r2SCAN predicts that Ca2Ag3AuGa4 [No. 115] has a formation energy per atom of -0.36 eV per atom.
r2SCAN gives K3PdIn3O8 [No. 166] a formation energy per atom of -1.60 eV per atom.
r2SCAN+rVV10 gives Co(SH)S [No. 11] a formation energy per atom of -0.36 eV per atom.
PET-OMAD-S (machine-learned potential) gives In4Al3As6Sb [R3m] a formation energy per atom of -0.24 eV per atom.
r2SCAN predicts that Sr6SnGe2 [No. 71] has a formation energy per atom of -0.60 eV per atom.
LDA gives ordered Ga0.6Al0.4As0.2Sb0.8 [No. 160] (remark: doubtful: it includes the strain energy of another functional's geometry) a formation energy per atom of -0.14 eV per atom.
vdW-DF-cx predicts that TlNiRhCl6 [No. 162] (remark: doubtful: it includes the strain energy of another functional's geometry) has a formation energy per atom of -0.96 eV per atom.
PBEsol gives Mg2CdO3 [No. 10] a formation energy per atom of -2.15 eV per atom.
PBEsol+D3 gives PbFCl-type lanthanum fluoroselenide (remark: doubtful: it includes the strain energy of another functional's geometry) a formation energy per atom of -3.10 eV per atom.
r2SCAN predicts that ordered VW0.8Mo0.2 [No. 123] has a formation energy per atom of -0.09 eV per atom.
r2SCAN predicts that Sc6BiAs2P3 [No. 12] has a formation energy per atom of -1.48 eV per atom.
PBEsol predicts that ordered Na0.5Li0.5TaS2 [No. 164] has a formation energy per atom of -1.32 eV per atom.
r2SCAN gives Cs2KZnF6 [No. 225] a formation energy per atom of -2.65 eV per atom.
r2SCAN gives MgFePt6 [No. 123] a formation energy per atom of -0.47 eV per atom.
r2SCAN+rVV10 gives RaMgAs2 [No. 42] a formation energy per atom of -0.98 eV per atom.
MS-B86bl predicts that Pb2FeBiO6 [No. 225] (remark: doubtful) has a formation energy per atom of -0.85 eV per atom.
r2SCAN+D3(BJ) gives Mo3Pt5 [No. 55] a formation energy per atom of -0.23 eV per atom.
vdW-DF3-opt2 predicts that NaHg2GaS4 [No. 121] (remark: doubtful: it includes the strain energy of another functional's geometry) has a formation energy per atom of -0.61 eV per atom.
r2SCAN+U gives RbCrTiV2O8 [No. 2] a formation energy per atom of -2.64 eV per atom.
r2SCAN+U predicts that Cr2GeO5 [I41/amd] has a formation energy per atom of -2.17 eV per atom.
r2SCAN+D3(BJ) gives Sr3SiO [Imma] a formation energy per atom of -1.54 eV per atom.
r2SCAN+U gives Sr3Fe2O5 [Cmmm] a formation energy per atom of -2.39 eV per atom.
r2SCAN+U+rVV10 gives NH4V(NH3)O(PO4) [No. 4] a formation energy per atom of -1.36 eV per atom.
r2SCAN+rVV10 gives HfSe2S [No. 11] a formation energy per atom of -1.27 eV per atom.